First-principles data

- orthorhombic Mo2C: GGA-PBE cell volume (12 atoms) 149.8 Å³, volume per atom 12.49 Å³
- HfOI2 (R3m, no. 160): r2SCAN+D3(BJ) cell volume (hexagonal axes, 12 atoms) 285.3 Å³
- Ti3Te5Se (P31m, no. 157): r2SCAN+D3(BJ) cell volume 236.3 Å³, number of atoms in the cell 9
- MoHfSi4C6 (Pmm2, no. 25): HSE06 cell volume (12 atoms) 138.4 Å³, volume per atom 11.53 Å³